DFT results

Q: What does r²SCAN give for BaNbF7 [P21/m]?
A: The rms displacement at 298 K (Ba, a) is 0.108 Å, the rms displacement at 298 K (Ba, b) is 0.098 Å, the rms displacement at 298 K (Ba, c) is 0.097 Å, the rms displacement at 298 K (Nb, a) is 0.091 Å, the rms displacement at 298 K (Nb, b) is 0.089 Å and the rms displacement at 298 K (Nb, c) is 0.095 Å.

Q: What does r²SCAN give for KZn(CO3)F [P-6c2]?
A: The rms displacement at 298 K (O, c) is 0.145 Å, the rms displacement at 298 K (O, perpendicular to c) is 0.093 Å, the rms displacement at 298 K (F, c) is 0.099 Å and the rms displacement at 298 K (F, perpendicular to c) is 0.168 Å.